Simulation summary

formula  symmetry  method  result
MgIrF₆  P312  DFT-r2SCAN  electrons per atom (filled shells, Ir 5d) 6.4; band centre from the valence band top (filled shells, Ir 5d) -3.22 eV; electrons per atom (filled shells, F 2p) 5.6; band centre from the valence band top (filled shells, F 2p) -4.65 eV
NbNi₆Ga  P4/mmm  DFT-r2SCAN  electrons per atom (filled shells, Ga 4p) 2.6; band centre from the Fermi level (filled shells, Ga 4p) -4.42 eV
Tl₂TeCl₆  Fm3̄m  r2SCAN+rVV10  electrons per atom (filled shells, Cl 3p) 5.4; band centre from the valence band top (filled shells, Cl 3p) -2.33 eV
Hf₂ZrCo₄As₄  Pm  DFT-r2SCAN  electrons per atom (filled shells, Hf 5d) 3.2; band centre from the Fermi level (filled shells, Hf 5d) -3.15 eV; electrons per atom (filled shells, Zr 4d) 3.2; band centre from the Fermi level (filled shells, Zr 4d) -2.95 eV; electrons per atom (filled shells, Co 3d) 7.9; band centre from the Fermi level (filled shells, Co 3d) -2.05 eV
GaCr2Te4  Fd-3m  r2SCAN+rVV10  electrons per atom (filled shells, Ga 4s) 1.3; band centre from the Fermi level (filled shells, Ga 4s) -7.33 eV; electrons per atom (filled shells, Ga 4p) 1.8; electrons per atom (filled shells, Cr 3d) 4.9; band centre from the Fermi level (filled shells, Cr 3d) -2.62 eV; electrons per atom (filled shells, Te 5s) 1.7
Li₄SnP₆O₁₈  P1  DFT-r2SCAN  electrons per atom (filled shells, O 2p) 5.0; band centre from the valence band top (filled shells, O 2p) -3.77 eV
YMn₂Al₁₀  Cmcm  DFT-r2SCAN  electrons per atom (filled shells, Y 4d) 2.3; band centre from the Fermi level (filled shells, Y 4d) -2.58 eV; electrons per atom (filled shells, Mn 3d) 6.0; band centre from the Fermi level (filled shells, Mn 3d) -2.17 eV; electrons per atom (filled shells, Al 3p) 2.2; band centre from the Fermi level (filled shells, Al 3p) -4.00 eV
TmFe₄Ge₂  P4₂/mnm  DFT-r2SCAN  electrons per atom (filled shells, Tm 5d) 2.3; band centre from the Fermi level (filled shells, Tm 5d) -2.56 eV; electrons per atom (filled shells, Fe 3d) 6.7; band centre from the Fermi level (filled shells, Fe 3d) -2.71 eV; electrons per atom (filled shells, Ge 4s) 1.4; band centre from the Fermi level (filled shells, Ge 4s) -9.52 eV
Ca2ScPt4Ge3  P-4m2  DFT-r2SCAN  electrons per atom (filled shells, Ge 4p) 3.2; band centre from the Fermi level (filled shells, Ge 4p) -3.73 eV
Ca6IrPt  P-31c  DFT-r2SCAN  electrons per atom (filled shells, Ir 5d) 9.0; band centre from the Fermi level (filled shells, Ir 5d) -1.96 eV; electrons per atom (filled shells, Pt 5d) 9.6; band centre from the Fermi level (filled shells, Pt 5d) -3.13 eV
K₄Bi₂O₅  P1̄  DFT-r2SCAN  electrons per atom (filled shells, O 2p) 5.1; band centre from the valence band top (filled shells, O 2p) -1.38 eV
Ba₅In₄Sb₆  Pmmn  r2SCAN+rVV10  electrons per atom (filled shells, Ba 5p) 6.0; band centre from the valence band top (filled shells, Ba 5p) -13.82 eV; electrons per atom (filled shells, In 5s) 1.2; band centre from the valence band top (filled shells, In 5s) -5.87 eV; electrons per atom (filled shells, In 5p) 2.1; electrons per atom (filled shells, Sb 5s) 1.7
MnRhPdAl  I4̄m2  DFT-r2SCAN  electrons per atom (filled shells, Al 3p) 2.3; band centre from the Fermi level (filled shells, Al 3p) -4.01 eV
Co₁₃Pt₃  P6̄m2  DFT-r2SCAN  electrons per atom (filled shells, Co 3d) 7.7; band centre from the Fermi level (filled shells, Co 3d) -2.82 eV; electrons per atom (filled shells, Pt 5d) 9.0; band centre from the Fermi level (filled shells, Pt 5d) -4.19 eV
Rb₄AgCl₆  P4/mnc  r2SCAN+rVV10  electrons per atom (filled shells, Rb 4p) 6.0; band centre from the valence band top (filled shells, Rb 4p) -9.07 eV; electrons per atom (filled shells, Ag 4d) 9.5; band centre from the valence band top (filled shells, Ag 4d) -2.99 eV; electrons per atom (filled shells, Cl 3p) 5.7; band centre from the valence band top (filled shells, Cl 3p) -1.51 eV
LaMgNiFeO6  Pc  r2SCAN+U  electrons per atom (filled shells, Fe 3d) 5.6; band centre from the Fermi level (filled shells, Fe 3d) -6.17 eV; electrons per atom (filled shells, O 2p) 5.0; band centre from the Fermi level (filled shells, O 2p) -2.97 eV
ZrCo₄Sn₆  I4̄2m  DFT-r2SCAN  electrons per atom (filled shells, Sn 5p) 2.7; band centre from the Fermi level (filled shells, Sn 5p) -3.90 eV
Ba₂MgHfSe₅  Cmc2₁  r2SCAN+rVV10  electrons per atom (filled shells, Ba 5p) 6.0; band centre from the valence band top (filled shells, Ba 5p) -12.24 eV; electrons per atom (filled shells, Hf 5d) 2.6; electrons per atom (filled shells, Se 4p) 5.1; band centre from the valence band top (filled shells, Se 4p) -1.79 eV
CdOH  C2/m  r2SCAN+rVV10  electrons per atom (filled shells, Cd 4d) 10; band centre from the valence band top (filled shells, Cd 4d) -8.14 eV; electrons per atom (filled shells, O 2p) 5.2; band centre from the valence band top (filled shells, O 2p) -4.81 eV; electrons per atom (filled shells, H 1s) 0.3; band centre from the valence band top (filled shells, H 1s) -7.47 eV
Au₂ZrTe₃  C2/m  r2SCAN+rVV10  electrons per atom (filled shells, Au 5d) 9.7; band centre from the valence band top (filled shells, Au 5d) -4.57 eV; electrons per atom (filled shells, Zr 4d) 2.9; band centre from the valence band top (filled shells, Zr 4d) -2.85 eV; electrons per atom (filled shells, Te 5s) 1.8; band centre from the valence band top (filled shells, Te 5s) -11.63 eV
V₂Mo₄Ge₃C₃  C2/c  DFT-r2SCAN  electrons per atom (filled shells, V 3d) 3.9; band centre from the Fermi level (filled shells, V 3d) -2.82 eV; electrons per atom (filled shells, Mo 4d) 5.2; band centre from the Fermi level (filled shells, Mo 4d) -3.65 eV; electrons per atom (filled shells, Ge 4s) 1.4; band centre from the Fermi level (filled shells, Ge 4s) -9.26 eV
TiTcCoGe  F-43m  DFT-r2SCAN  electrons per atom (filled shells, Ti 3d) 2.9; band centre from the valence band top (filled shells, Ti 3d) -2.71 eV; electrons per atom (filled shells, Tc 4d) 6.5; band centre from the valence band top (filled shells, Tc 4d) -2.61 eV; electrons per atom (filled shells, Co 3d) 8.0; band centre from the valence band top (filled shells, Co 3d) -2.31 eV
Ba₂Fe₄CP₃  Amm2  DFT-r2SCAN  electrons per atom (filled shells, Ba 5p) 6.0; band centre from the Fermi level (filled shells, Ba 5p) -14.09 eV; electrons per atom (filled shells, Fe 3d) 6.8; band centre from the Fermi level (filled shells, Fe 3d) -2.85 eV; electrons per atom (filled shells, C 2p) 3.6; band centre from the Fermi level (filled shells, C 2p) -3.87 eV
LaCuBN  P4/nmm  DFT-r2SCAN  electrons per atom (filled shells, La 5d) 1.7; band centre from the Fermi level (filled shells, La 5d) -3.23 eV; electrons per atom (filled shells, La 4f) 0.2; band centre from the Fermi level (filled shells, La 4f) -2.50 eV; electrons per atom (filled shells, Cu 3d) 9.6; band centre from the Fermi level (filled shells, Cu 3d) -3.41 eV
Lu₂Si₂O₇  P2₁/c  DFT-r2SCAN  electrons per atom (filled shells, O 2p) 5.1; band centre from the valence band top (filled shells, O 2p) -2.37 eV